DFT-HSE06 run on Cu2Zn7Se8 in Imm2 finished: calculated band gap = 1.5 eV